Computed values

compound, symmetry, theory, result
Ba4Sb2SiS11, Cmc21, r2SCAN + spin-orbit coupling, energy separation of the spin-split valence bands 0.00 meV; conduction-band spin splitting 4 meV
BaAgAuS2, No. 67, r2SCAN + spin-orbit coupling, energy separation of the spin-split valence bands 0.00 meV; k-linear spin-splitting coefficient of the valence band 0.00 eV Å; conduction-band spin splitting 0.00 meV; linear spin-splitting coefficient of the conduction band 0.00 eV Å
Sr2BiInSe5, Cmc21, r2SCAN + spin-orbit coupling, energy separation of the spin-split valence bands 23 meV; conduction-band spin splitting 12 meV; linear spin-splitting coefficient of the conduction band 0.22 eV Å
Sr2ZnPoO6, No. 12, r2SCAN + spin-orbit coupling, energy separation of the spin-split valence bands 0.00 meV; k-linear spin-splitting coefficient of the valence band 0.00 eV Å; conduction-band spin splitting 0.00 meV; linear spin-splitting coefficient of the conduction band 0.00 eV Å
beta-tellurium trioxide, -, r2SCAN + spin-orbit coupling, energy separation of the spin-split valence bands 0.00 meV; k-linear spin-splitting coefficient of the valence band 0.00 eV Å; conduction-band spin splitting 0.00 meV; linear spin-splitting coefficient of the conduction band 0.00 eV Å
C11H11N3O6S, No. 9, r2SCAN + spin-orbit coupling, energy separation of the spin-split valence bands 0.00 meV; conduction-band spin splitting 0.00 meV
RbInSb, No. 12, r2SCAN + spin-orbit coupling, energy separation of the spin-split valence bands 0.00 meV; k-linear spin-splitting coefficient of the valence band 0.00 eV Å; conduction-band spin splitting 0.00 meV; linear spin-splitting coefficient of the conduction band 0.00 eV Å
Pd2Sc2O7, No. 227, r2SCAN + spin-orbit coupling, energy separation of the spin-split valence bands 0.00 meV; k-linear spin-splitting coefficient of the valence band 0.00 eV Å; conduction-band spin splitting 0.00 meV; linear spin-splitting coefficient of the conduction band 0.00 eV Å
CsSi(P2O7)F, No. 4, r2SCAN + spin-orbit coupling, energy separation of the spin-split valence bands 0.00 meV; conduction-band spin splitting 0.00 meV
Y5O4(SeO3)2Br3, No. 12, r2SCAN + spin-orbit coupling, energy separation of the spin-split valence bands 0.00 meV; k-linear spin-splitting coefficient of the valence band 0.00 eV Å; conduction-band spin splitting 0.00 meV; linear spin-splitting coefficient of the conduction band 0.00 eV Å
BaAgP, Cmcm, r2SCAN + spin-orbit coupling, energy separation of the spin-split valence bands 0.00 meV; k-linear spin-splitting coefficient of the valence band 0.00 eV Å; conduction-band spin splitting 0.00 meV; linear spin-splitting coefficient of the conduction band 0.00 eV Å
Cs4AuHF2, No. 10, r2SCAN + spin-orbit coupling, energy separation of the spin-split valence bands 0.00 meV; k-linear spin-splitting coefficient of the valence band 0.00 eV Å; conduction-band spin splitting 0.00 meV; linear spin-splitting coefficient of the conduction band 0.00 eV Å
C8H24Cl2N2Si4, P21/c, r2SCAN + spin-orbit coupling, energy separation of the spin-split valence bands 0.00 meV; k-linear spin-splitting coefficient of the valence band 0.00 eV Å; conduction-band spin splitting 0.00 meV; linear spin-splitting coefficient of the conduction band 0.00 eV Å
TlMgAlCl6, No. 149, r2SCAN + spin-orbit coupling, energy separation of the spin-split valence bands 4 meV; conduction-band spin splitting 270 meV
Cs6HF5, No. 12, r2SCAN + spin-orbit coupling, energy separation of the spin-split valence bands 0.00 meV; k-linear spin-splitting coefficient of the valence band 0.00 eV Å; conduction-band spin splitting 0.00 meV; linear spin-splitting coefficient of the conduction band 0.00 eV Å
YVO2(SeO3)2, No. 39, r2SCAN + spin-orbit coupling, energy separation of the spin-split valence bands 0.00 meV; conduction-band spin splitting 0.00 meV